Calculated properties

* La6P2Se3S in C2/m, monoclinic, neutral selenium vacancy defect, Se-rich chemical potentials, position 4i, (x, y, z) = (0.33, 0, 0.67): r²SCAN+rVV10 unrelaxed defect formation energy 5.15 eV
* Sr3Zn4Sn4 in Immm, orthorhombic: r2SCAN Sr-4d N(E_F) per eV per Sr atom 0.40, Zn-3d N(E_F) per eV per Zn atom 0.006, Sn-5s N(E_F) per eV per Sn atom 0.008, Sn-5p N(E_F) per eV per Sn atom 0.24
* Ti2Pd3/AlN(10-10) interface: r²SCAN with HSE06 band edges (remark: this method failed its lab check) n-type Schottky barrier 2.54 eV, p-type Schottky barrier 3.06 eV
* CuC2N3 in Cmcm, orthorhombic, hole transport: HSE06 + spin-orbit coupling thermoelectric power at 600 K and a carrier density of 1e+18 cm⁻³ 759 μV K⁻¹, thermoelectric power at 600 K and a carrier density of 1e+19 cm⁻³ 561 μV K⁻¹, thermoelectric power at 600 K and a carrier density of 1e+20 cm⁻³ 364 μV K⁻¹, thermoelectric power at 600 K and a carrier density of 1e+21 cm⁻³ 177 μV K⁻¹
* Gd2O3(110)/SrTiO3(110) interface: r²SCAN+rVV10 work per unit area to separate the interface into two free surfaces 1.30 J m⁻², shortest interatomic distance across the interface 2.27 Å, interfacial dipole shift -0.44 eV
* BaNi2Ir in R3m, 193Ir Mössbauer spectrum: r2SCAN Ir IS vs. Ir metal 2.13 mm/s
* Fe2VS3 in P21/m, monoclinic: r²SCAN+rVV10 shifted to the HSE06 gap refractive index extrapolated to infinite wavelength 3.61, ε_∞ 13.0, refractive index at 589 nm 3.71, zero-frequency electronic birefringence Δn(0) 1.401, double refraction for 589 nm light 1.205, energy at which direct absorption first reaches 1 per micrometre 0.91 eV
* SrGa2Si2O8 in P21/c: r2SCAN density-of-states mass of conduction electrons 0.46 m_0, conduction band effective density of states N_c at 300 K 7.8e+18 cm⁻³, energy offset of the second conduction band from the first 1.66 eV, hole effective mass 11 m_0, hole DOS effective mass 13 m_0, hole effective density of states (Nv) at 300 K 1.2e+21 cm⁻³
* K2NiF4-type Rb2NiF4: r²SCAN+U mean Rb on-site force constant 51 N/m, mean Ni on-site force constant 219 N/m, mean F on-site force constant 82 N/m
* telluronevskite (Bi3TeSe2): r²SCAN+rVV10 centre of gravity of the occupied Te 5p states with respect to the Fermi energy -2.97 eV, Se 4p electron count per atom (filled states) 4.5, centre of gravity of the occupied Se 4p states with respect to the Fermi energy -3.15 eV
* Ba2ZnGa4Al3 in P-4m2: r2SCAN shear modulus G 34.2 GPa, Young modulus 84.9 GPa, Poisson ratio 0.24, density 5.16 g/cc, inverse volume compressibility 54.1 GPa, universal elastic anisotropy index 0.22
* KTiS2 in R3m, rhombohedral, neutral sulfur vacancy defect (site 2 of 2), 28-atom cell, chemical potentials of the pure elements: LDA (remark: doubtful: it includes the strain energy of another functional's geometry) ΔE_f 3.74 eV
* RbCuFe2Br8 in C2/m, monoclinic: r²SCAN+U+rVV10 Curie–Weiss temperature -62 K
* VFe3 in Fm-3m, cubic: r2SCAN ⟨q_Bader⟩(V) 0.89 e, ⟨q_Bader⟩(Fe) -0.30 e
* KDyS2 in R-3m, rhombohedral, substitutional zirconium on the dysprosium site: r²SCAN+rVV10 with HSE06 band edges (remark: further charges may be stable) unpaired electron count excluding 4f shells at charge +1 0.00, unpaired electron count excluding 4f shells at charge 0 1
* C40H34N4 in P-1: r²SCAN+rVV10 density-of-states mass of conduction electrons 5.4 m_0, conduction band effective density of states N_c at 300 K 3.1e+20 cm⁻³, energy offset of the second conduction band from the first 0.14 eV, hole effective mass 2.2 m_0, hole DOS effective mass 3.4 m_0, hole effective density of states (Nv) at 300 K 1.5e+20 cm⁻³